Calculated properties

Crystal	Symmetry	Case	Method	Remark	Result
CsInBiH	P3m1	+2% (0001) biaxial strain	r²SCAN+rVV10	-	energy relative to the unstrained structure 4.326 meV per atom; average in-plane stress (σxx + σyy)/2 (tensile > 0) 1.055 GPa
InAlPSb	R3m	uniaxial [11̄00] strain of -1.2%	PBEsol	-	energy relative to the unstrained structure 0.630 meV per atom; σ (uniaxial, tension positive) -0.767 GPa
GeBi2Te4	R-3m	-1.2% uniaxial strain along [1-100]	rVV10	-	energy relative to the unstrained structure 0.784 meV per atom; σ (uniaxial, tension positive) -0.613 GPa
SrPbMo₂O₈	I4̄	uniaxial [001] strain of -1.6%	MACE-MPA-0 (machine-learned potential)	-	energy relative to the unstrained structure 0.798 meV per atom; σ (uniaxial, tension positive) -1.017 GPa
PtMn	P4/mmm	uniaxial [001] strain of -0.8%	HSE06	-	energy relative to the unstrained structure 0.434 meV per atom; σ (uniaxial, tension positive) -0.771 GPa
InGaAl₂N₄	P4̄2m	-1% (001) biaxial strain	r2SCAN	-	energy relative to the unstrained structure 1.925 meV per atom; average in-plane stress (σxx + σyy)/2 (tensile > 0) -2.622 GPa
Mo₃PtB₄	Pmmm	uniaxial [100] strain of +0.5%	PET-OMat-S (machine-learned potential)	-	energy relative to the unstrained structure 0.201 meV per atom; σ (uniaxial, tension positive) 1.196 GPa
PtS₂	P6₃mc	(0001) in-plane biaxial strain of +1.6%, no out-of-plane cell relaxation	PET-OMAD-S+D3(BJ) (machine-learned potential)	doubtful: it relaxed to a cell whose proportions differ from the given one's by over 8%	energy relative to the unstrained structure 6.394 meV per atom; average in-plane stress (σxx + σyy)/2 (tensile > 0) 3.603 GPa
BaSrO2	P-6m2	+2% uniaxial strain along [11-20], other dimensions held	AM05	-	energy relative to the unstrained structure 2.933 meV per atom; σ (uniaxial, tension positive) 2.470 GPa
Fr₂NbOF₅	I4mm	uniaxial [100] strain of -3%	r2SCAN	-	energy relative to the unstrained structure 0.876 meV per atom; σ (uniaxial, tension positive) -0.414 GPa
TiSi2C3	P3m1	-0.5% biaxial strain in the (10-10) plane	PBEsol	-	energy relative to the unstrained structure 0.802 meV per atom; average in-plane stress (σxx + σyy)/2 (tensile > 0) -2.238 GPa
ZnSnSb2	I-42d	-1.5% uniaxial strain along [100]	r²SCAN+SOC	-	energy relative to the unstrained structure 1.022 meV per atom; σ (uniaxial, tension positive) -0.689 GPa
CaZnOS	P63mc	+1.5% uniaxial strain along [11-20]	MACE-MPA-0 (machine-learned potential)	-	energy relative to the unstrained structure 1.124 meV per atom; σ (uniaxial, tension positive) 1.337 GPa
fergusonite LuTaO₄	C2/c	-1.6% (001) biaxial strain	PET-MAD-S 1.6 (machine-learned potential)	-	energy relative to the unstrained structure 5.332 meV per atom; average in-plane stress (σxx + σyy)/2 (tensile > 0) -4.629 GPa
PtPd₃Ni₄	I4/mmm	(001) in-plane biaxial strain of +3%, no out-of-plane cell relaxation	SevenNet-l3i5 (machine-learned potential)	-	energy relative to the unstrained structure 27.29 meV per atom; average in-plane stress (σxx + σyy)/2 (tensile > 0) 10.14 GPa
ScGa3Al3N7	Cm	-1.5% uniaxial strain along [010]	MACE-MPA-0 (machine-learned potential)	-	energy relative to the unstrained structure 2.008 meV per atom; σ (uniaxial, tension positive) -3.730 GPa
GaAl₂PAs₂	P3m1	+2.4% (0001) biaxial strain	PET-OMat-S (machine-learned potential)	-	energy relative to the unstrained structure 12.15 meV per atom; average in-plane stress (σxx + σyy)/2 (tensile > 0) 3.469 GPa
beta-berlinite (AlPO₄)	-	(0001) in-plane biaxial strain of +2%, no out-of-plane cell relaxation	SevenNet-0 (machine-learned potential)	-	energy relative to the unstrained structure 8.648 meV per atom; average in-plane stress (σxx + σyy)/2 (tensile > 0) 4.679 GPa
Co₂HfSi₂	I4/mmm	uniaxial [110] strain of +3%	PET-OMat-S (machine-learned potential)	-	energy relative to the unstrained structure 9.780 meV per atom; σ (uniaxial, tension positive) 7.444 GPa
TaP	I4₁md	uniaxial [110] strain of -0.8%	revTPSS	-	energy relative to the unstrained structure 1.374 meV per atom; σ (uniaxial, tension positive) -3.477 GPa
HfRuIrAl	F4̄3m	uniaxial [111] strain of -1%	MACE-MPA-0 (machine-learned potential)	-	energy relative to the unstrained structure 1.507 meV per atom; σ (uniaxial, tension positive) -3.151 GPa
Pt7Cu	Fm-3m	-2% uniaxial strain along [111]	PET-OMAD-S (machine-learned potential)	-	energy relative to the unstrained structure 4.504 meV per atom; σ (uniaxial, tension positive) -5.015 GPa
Ba₂WO₅	Pnma	uniaxial [100] strain of +1.2%	PBEsol	-	energy relative to the unstrained structure 0.674 meV per atom; σ (uniaxial, tension positive) 1.160 GPa
KSbF6	Fm-3m	+1% uniaxial strain along [001]	LDA	-	energy relative to the unstrained structure -0.012 meV per atom; σ (uniaxial, tension positive) 0.550 GPa
GaAl₄P₂As₃	I4̄m2	uniaxial [110] strain of +0.75%	rev-vdW-DF2	-	energy relative to the unstrained structure 0.299 meV per atom; σ (uniaxial, tension positive) 0.589 GPa
BeGaAlSe₄	I4̄	(001) in-plane biaxial strain of +1.6%, no out-of-plane cell relaxation	r2SCAN	-	energy relative to the unstrained structure 4.102 meV per atom; average in-plane stress (σxx + σyy)/2 (tensile > 0) 1.764 GPa
V2S5	P21/m	-0.5% biaxial strain in the (001) plane	r²SCAN+D3(BJ)	-	energy relative to the unstrained structure 0.375 meV per atom; average in-plane stress (σxx + σyy)/2 (tensile > 0) -0.607 GPa
Ta₃Cr	P4/mmm	-1% (100) biaxial strain	PET-OMat-S (machine-learned potential)	-	energy relative to the unstrained structure 2.570 meV per atom; average in-plane stress (σxx + σyy)/2 (tensile > 0) -2.446 GPa
SnSi₆C	P4̄2m	-2.4% (001) biaxial strain	HSE06	-	energy relative to the unstrained structure 13.33 meV per atom; average in-plane stress (σxx + σyy)/2 (tensile > 0) -4.993 GPa
RbK₅P₂	P3m1	-0.75% (0001) biaxial strain	PET-OMat-S+D3(BJ) (machine-learned potential)	-	energy relative to the unstrained structure 0.474 meV per atom; average in-plane stress (σxx + σyy)/2 (tensile > 0) -0.303 GPa
GaGeO₃	P3̄1m	-3.6% uniaxial deformation along [112̄0], cell otherwise fixed	PBEsol	-	energy relative to the unstrained structure 14.03 meV per atom; σ (uniaxial, tension positive) -10.19 GPa
Na₃InI₂Cl₄	P1̄	(001) in-plane biaxial strain of +3%, no out-of-plane cell relaxation	r2SCAN	-	energy relative to the unstrained structure 6.322 meV per atom; average in-plane stress (σxx + σyy)/2 (tensile > 0) 1.047 GPa